## Sn<sub>3</sub>AuSr (I4mm)
DFT (LDA) results
cell volume (Z = 2): 263.0 Å³

## MoNbSe4 (Cmmm)
SevenNet-l3i5 (machine-learned potential) results
volume of the conventional unit cell: 276.6 Å³
number of atoms in the cell: 12
volume per atom: 23.05 Å³

## CsPbO(CO3) (Pm)
DFT-r2SCAN results
volume of the conventional unit cell: 246.1 Å³
number of formula units Z: 2

## Fe3Rh5Si2 (P4/mbm)
DFT-r2SCAN results
unit cell volume: 276.4 Å³
number of atoms in the cell: 20
volume per atom: 13.82 Å³

## Mn<sub>2</sub>Sc<sub>2</sub>Ge<sub>2</sub>C (I4/mmm)
DFT-r2SCAN results
unit-cell volume: 219.4 Å³
number of atoms in the cell: 14

## Co<sub>11</sub>Mn<sub>4</sub>Ge<sub>5</sub> (R-3m)
DFT-r2SCAN results
unit cell volume (hexagonal axes): 691.2 Å³
number of atoms in the cell: 60

## Ba<sub>4</sub>SO<sub>3</sub> (Pm-3m)
DFT-PBEsol results
cell volume V: 192.2 Å³
number of formula units Z: 1

## Fe2CoNi (P4/mmm)
EAM (force field) results
volume of the unit cell: 45.45 Å³
number of formula units Z: 1

## BaSnN2 (I-42d)
DFT-HSE06 results
cell volume V (Z = 4): 294.8 Å³

## GaInPAs (R3m)
DFT-PBE results
cell volume (hexagonal axes): 602.7 Å³
number of formula units Z: 6

## NbC (P63/mmc)
AM05 results
cell volume V (4 atoms): 44.41 Å³

## SnZn<sub>2</sub>SiN<sub>4</sub> (Pc)
DFT-PBE results
volume of the conventional unit cell: 194.5 Å³
number of formula units Z: 2

## Sn<sub>3</sub>Rh<sub>5</sub> (Cmmm)
r2SCAN+SOC results
unit-cell volume (Z = 2): 255.6 Å³

## Sc2CoSiGe (C2/m)
PET-OMat-S (machine-learned potential) results
unit cell volume (Z = 4): 331.2 Å³
volume per atom: 16.56 Å³

## CdAs<sub>2</sub> (I4<sub>1</sub>22)
DFT-PBEsol results
cell volume (12 atoms): 295.9 Å³

## L12 CuAu<sub>3</sub>
EAM (force field) results
unit-cell volume (4 atoms): 61.21 Å³
volume per atom: 15.30 Å³

## MgBa<sub>5</sub> (P4/mmm)
PET-OMat-S (machine-learned potential) results
cell volume: 345.0 Å³
number of formula units Z: 1
volume per atom: 57.49 Å³

## chalcopyrite GaInP<sub>2</sub>
DFT-PBEsol results
cell volume (16 atoms): 360.3 Å³

## TaNb3N4 (P-6m2)
DFT-PBE results
volume of the conventional unit cell: 85.81 Å³
number of formula units Z: 1
volume per atom: 10.73 Å³

## Y<sub>2</sub>SiTe (C2/m)
DFT-HSE06 results
cell volume V: 215.8 Å³
number of formula units Z: 2

## SnGeSi<sub>6</sub> (R3m)
DFT-PBEsol results
unit cell volume (hexagonal axes): 525.4 Å³
number of formula units Z: 3

## NiFe2S6 (Pnnm)
r2SCAN+rVV10 results
cell volume: 252.0 Å³
number of atoms in the cell: 18

## Sn<sub>2</sub>CdZnO<sub>6</sub> (R3)
MACE-MPA-0 (machine-learned potential) results
cell volume (hexagonal axes): 369.3 Å³
number of atoms in the cell: 30
volume per atom: 12.31 Å³

## YCI (C2/m)
DFT-PBEsol results
volume of the conventional unit cell (Z = 4): 290.4 Å³

## Ga<sub>2</sub>AgCaGe (I4mm)
DFT-PBEsol results
cell volume (Z = 2): 198.7 Å³

## Mn<sub>3</sub>Se<sub>2</sub> (P4mm)
DFT-PBEsol results
volume of the conventional unit cell (5 atoms): 75.36 Å³

## HfMoSi (Pnma)
CHGNet 0.3.0 (machine-learned potential) results
volume of the unit cell (12 atoms): 201.2 Å³
volume per atom: 16.76 Å³

## CdMgRb<sub>2</sub>As<sub>2</sub> (P-4m2)
BEEF-vdW results
unit cell volume: 184.1 Å³
number of atoms in the cell: 6
volume per atom: 30.69 Å³

## Cu<sub>6</sub>Sc<sub>5</sub>Y (Immm)
DFT-r2SCAN results
unit cell volume (24 atoms): 421.7 Å³
volume per atom: 17.57 Å³

## ZrNiSb (F-43m)
DFT-r2SCAN results
unit cell volume (12 atoms): 228.5 Å³

## YBS<sub>3</sub> (C2/m)
DFT-r2SCAN results
unit cell volume: 364.2 Å³
number of formula units Z: 4

## PtCl2Br2 (P2/m)
r2SCAN+D3(BJ) results
remark: doubtful
unit cell volume (Z = 1): 121.7 Å³